## MgIr2Sn2 (#164)
r2SCAN meta-GGA results
conventional cell volume (Z = 1): 94.00 Å³

## MgZn3Se4 (#160)
CAM-B3LYP results
conventional cell volume (hexagonal axes): 573.6 Å³
number of formula units Z: 3
volume per atom: 23.90 Å³

## ScCr3ZnO8 (#186)
PBE+U results
conventional cell volume: 291.5 Å³
number of atoms in the cell: 26

## beta-Tl2TeO3
r2SCAN meta-GGA results
conventional cell volume: 515.8 Å³
number of atoms in the cell: 24

## Lu6Zr21C26 (I4mm)
r2SCAN meta-GGA results
conventional cell volume: 1441 Å³
number of atoms in the cell: 106

## Sc3BiN (#166)
r2SCAN meta-GGA results
conventional cell volume (hexagonal axes, 15 atoms): 271.2 Å³
volume per atom: 18.08 Å³

## pseudo-hollandite RbCr5Se8
r2SCAN meta-GGA results
conventional cell volume: 618.0 Å³
number of formula units Z: 2

## Ti2TaNbO8 (#12)
DFT (PBE) results
conventional cell volume: 273.8 Å³
number of formula units Z: 2

## Mg3Y3PtCoAl (P-6)
MACE-MPA-0 (machine-learned potential) results
conventional cell volume: 197.5 Å³
number of atoms in the cell: 9

## Li3GaN2 (#206)
r2SCAN meta-GGA results
conventional cell volume (Z = 16): 873.6 Å³

## GeSi (R-3m)
r2SCAN+rVV10 results
conventional cell volume (hexagonal axes): 254.3 Å³
number of formula units Z: 6
volume per atom: 21.19 Å³

## In5NP3As (#44)
r2SCAN+D3(BJ) results
conventional cell volume: 470.7 Å³
number of formula units Z: 2
volume per atom: 23.53 Å³

## NbRh2Pt (#123)
r2SCAN meta-GGA results
conventional cell volume (4 atoms): 59.26 Å³

## SbO (#221)
DFT-LDA results
conventional cell volume (Z = 3): 96.28 Å³

## Ag2Se (P63/m)
r2SCAN meta-GGA results
conventional cell volume: 513.9 Å³
number of formula units Z: 6

## Mn2AgZn9 (#123)
r2SCAN meta-GGA results
conventional cell volume: 170.6 Å³
number of formula units Z: 1

## TlFeF6 (#148)
r2SCAN meta-GGA results
conventional cell volume (hexagonal axes): 334.1 Å³
number of atoms in the cell: 24

## NiMoF6 (R-3)
r2SCAN meta-GGA results
conventional cell volume (hexagonal axes, 24 atoms): 302.2 Å³

## Na2O (Fm-3m)
SCAN results
conventional cell volume (Z = 4): 164.5 Å³

## HfZrRu2Co8 (#115)
DFT (PBEsol) results
conventional cell volume: 148.4 Å³
number of atoms in the cell: 12

## Eu2TaO2N2 (#139)
r2SCAN+rVV10 results
conventional cell volume (Z = 2): 198.2 Å³
volume per atom: 14.16 Å³

## RbCaH2F (#123)
r2SCAN meta-GGA results
conventional cell volume (5 atoms): 90.10 Å³

## ScAl7N8 (Pm)
r2SCAN meta-GGA results
conventional cell volume: 174.2 Å³
number of formula units Z: 1

## Hf2ZrB6 (#166)
DFT (PBEsol) results
conventional cell volume (hexagonal axes): 266.0 Å³
number of atoms in the cell: 27

## spinel HgIn2S4
r2SCAN meta-GGA results
conventional cell volume: 1310 Å³
number of atoms in the cell: 56

## ordered InP0.6As0.4 (#119)
DFT (PBEsol) results
conventional cell volume: 530.0 Å³
number of atoms in the cell: 20

## BiSbSeTe2 (#8)
PET-OMat-S+D3(BJ) (machine-learned potential) results
conventional cell volume (10 atoms): 306.3 Å³

## Al2GaP3 (#156)
PET-OMat-S (machine-learned potential) results
conventional cell volume (6 atoms): 125.3 Å³
volume per atom: 20.88 Å³

## GaVO4 (#82)
HSE06 hybrid DFT results
conventional cell volume (Z = 2): 249.5 Å³

## YScCu2Ga2 (#164)
PET-OMAD-S (machine-learned potential) results
conventional cell volume (Z = 1): 104.2 Å³

## In2AlAs3 (Pm)
r2SCAN meta-GGA results
conventional cell volume: 317.3 Å³
number of formula units Z: 2

## Pa2CuAu3 (Fmmm)
r2SCAN meta-GGA results
conventional cell volume (48 atoms): 962.9 Å³